At the DFT (r2SCAN) level, Zn2RuSc8 [C2/m] shows a logarithmic derivative of the magnetic moment with respect to volume of 1.04 and a bulk modulus of elasticity of 73.6 GPa.
At the r²SCAN+rVV10, from the Fermi surface level, HgIn [R-3m] shows a mean plasma energy ħω_p of 9.28 eV.
According to DFT (r2SCAN), InPdNiSc [F-43m] has an unscreened Drude plasma energy of 5.57 eV, a position of the lowest plasmon resonance of 5.15 eV, a −ε′/ε″ (633 nm) of 0.29, a solar energy absorption of an opaque layer of 41 %, a daylight transmission at 10 nm thickness of 38 % and an average interband ε₂ between 800 and 2500 nm of 24.
At the HSE06 + SOC level, holes in GeSiSe3 [C2/m] shows a maximum PF/τ at 300 K of 9.9 ×10¹⁰ W/(m K² s), a maximum PF/τ at 600 K of 18 ×10¹⁰ W/(m K² s) and a maximum PF/τ at 900 K of 24 ×10¹⁰ W/(m K² s).
According to HISS+SOC, a (010)-oriented surface of InLaPo2 [Amm2] (8.9 Å film) has a calculated minimum direct band gap of 0.951 eV.
At the r²SCAN+rVV10 level, Ba2GeTe2Se2 [P2_1/m] shows a barycentre of the filled part of the Te 5s band referenced to the valence band edge Ev of -10.30 eV, a 5p orbital population per Te atom (occupied states) of 4.8, a barycentre of the filled part of the Te 5p band referenced to the valence band edge Ev of -1.63 eV, a 4p orbital population per Se atom (occupied states) of 4.9 and a barycentre of the filled part of the Se 4p band referenced to the valence band edge Ev of -2.25 eV.
At the DFT (r2SCAN) level, Fe4YB4 [P4_2/n] shows a DOS at EF of 0.39 per eV per atom.
According to DFT (r2SCAN), NH4CsBr2 [I4_1/amd] has a valence-band hole effective mass within the ab plane of 1.7 m_e and a hole effective mass along the c axis of 42 m_e.